RuNi in C2/m, monoclinic was studied in SevenNet-0 (machine-learned potential), where its volume of the conventional unit cell equals 99.41 Å³, its number of formula units Z equals 4 and its volume per atom equals 12.43 Å³.
Ti2AsTe2 in P-3m1, trigonal was studied in r2SCAN+D4, where its volume of the conventional unit cell (Z = 1) equals 117.6 Å³.